DFT results

## Hf2IrGa (space group #11)
r2SCAN results
maximum ρλ over the transport axes: 47.0 ×10⁻¹⁶ Ω m²